First-principles data

At the rVV10 level, monoclinic AuPS<sub>2</sub> in Cm shows a unit-cell volume of 180.3 Å³ and a number of atoms in the cell of 8.
According to hybrid DFT (HSE06), tetragonal AsBa<sub>4</sub>F<sub>11</sub> in I4 has a unit-cell volume of 556.8 Å³, a number of atoms in the cell of 32 and a volume per atom of 17.40 Å³.